Simulation summary

1. Rb2PdPtO4 (space group Amm2): PBEsol unit cell volume 341.9 Å³, number of atoms in the cell 16, volume per atom 21.37 Å³
2. monoclinic CrFeB8 (space group P2/m): PBEsol unit cell volume (Z = 1) 71.48 Å³, volume per atom 7.148 Å³
3. rhombohedral CuNiO3 (space group R3c): r2SCAN unit cell volume (hexagonal axes) 274.5 Å³, number of formula units Z 6
4. monoclinic C5H11NO5 (space group Cc): rVV10 unit cell volume (Z = 4) 718.8 Å³
5. hexagonal LiPt2Sn (space group P63/mmc): r2SCAN unit cell volume (8 atoms) 141.1 Å³
6. trigonal Co5Ag2Cu (space group P3m1): EAM (force field) unit cell volume (8 atoms) 103.4 Å³, volume per atom 12.92 Å³
7. orthorhombic MgCdSe2 (space group Pmc21): PBEsol unit cell volume 217.0 Å³, number of formula units Z 2
8. cubic Sr7Ca (space group Fm-3m): PBE unit cell volume 1698 Å³, number of formula units Z 4, volume per atom 53.06 Å³
9. AlSb: r2SCAN+rVV10 unit cell volume 233.6 Å³, number of atoms in the cell 8
10. tetragonal Sc2RuAg2 (space group I4/mmm): PET-OMat-S (machine-learned potential) unit cell volume 180.9 Å³, number of formula units Z 2, volume per atom 18.09 Å³
11. rhombohedral SrAl2As2O7 (space group R-3): r2SCAN unit cell volume (hexagonal axes, 36 atoms) 551.5 Å³
12. RbSH (space group P21/m): r2SCAN unit cell volume (Z = 2) 159.5 Å³
13. monoclinic double perovskite Sr2YbNbO6: r2SCANh unit cell volume 275.0 Å³, number of formula units Z 2
14. tetragonal La3RhZn2 (space group P4/mmm): r2SCAN unit cell volume (Z = 1) 151.7 Å³
15. orthorhombic B3AlP3As (space group Pmm2): PBEsol unit cell volume 111.7 Å³, number of formula units Z 1
16. Ti3AlN2 (space group P63/mmc): SevenNet-l3i5 (machine-learned potential) unit cell volume 143.9 Å³, number of atoms in the cell 12, volume per atom 11.99 Å³
17. tetragonal PtAu (space group P4/mmm): PBEsol unit cell volume (2 atoms) 31.80 Å³, volume per atom 15.90 Å³
18. CsCrV2O7 (space group P2/c): PBE+U unit cell volume (Z = 2) 310.4 Å³
19. BeWO4 (space group I-4): r2SCAN+rVV10 unit cell volume 215.6 Å³, number of formula units Z 2
20. orthorhombic SrAgZn2In (space group Imm2): r2SCAN unit cell volume 226.8 Å³, number of formula units Z 2
21. monoclinic IrCuAl5 (space group Cm): SevenNet-l3i5 (machine-learned potential) unit cell volume 211.1 Å³, number of formula units Z 2
22. triclinic MgV5O12 (space group P1): r2SCAN+U unit cell volume (Z = 1) 241.2 Å³
23. monoclinic Li2Pb2Se3 (space group C2/m): PBEsol unit cell volume 346.1 Å³, number of atoms in the cell 14
24. tetragonal GaAlSb2 (space group P-4m2): r2SCAN unit cell volume 233.8 Å³, number of formula units Z 2